First-principles data

With PET-OMAD-S (machine-learned potential), we obtain for Sc3B4 (Immm) a unit-cell volume of 163.9 Å³ and a number of atoms in the cell of 14.
With RPBE, we obtain for Mn3AlC (Pm-3m) a unit-cell volume of 56.21 Å³ and a number of atoms in the cell of 5.
With r2SCAN+rVV10, we obtain for NaBaBi (P-62m) a unit-cell volume of 328.1 Å³ and a number of formula units Z of 3.
Calculations on Ta3Mo2Rh (P4/mmm) with r2SCAN+SOC yield a unit-cell volume (Z = 1) of 98.52 Å³ and a volume per atom of 16.42 Å³.
Calculations on Zr2Br3Cl (Pm) with r2SCAN+rVV10 yield a unit-cell volume of 295.0 Å³ and a number of formula units Z of 2.
Calculations on CaMg2Hg2 (I4/mmm) with MS0 yield a unit-cell volume (10 atoms) of 245.7 Å³.
With r2SCAN meta-GGA, we obtain for W3O7(PO4) (P212121) a unit-cell volume (Z = 4) of 829.2 Å³ and a volume per atom of 13.82 Å³.
Calculations on CaPb7Ti12O32 (Cm) with HSE06+D3 yield a unit-cell volume (Z = 2) of 1367 Å³ and a volume per atom of 13.14 Å³.
Calculations on CaWS4 (I41/a) with DFT-LDA yield a unit-cell volume (Z = 4) of 539.2 Å³.
Calculations on La2CoNi7Zn2 (P-6m2) with PET-OMat-S (machine-learned potential) yield a unit-cell volume of 178.1 Å³ and a number of formula units Z of 1.
Calculations on Ta5Au (C2/m) with DFT (PBEsol) yield a unit-cell volume (12 atoms) of 210.2 Å³.
Calculations on Cs2GeCl3Br (Fmm2) with HSE06 hybrid DFT yield a unit-cell volume of 1009 Å³ and a number of atoms in the cell of 28.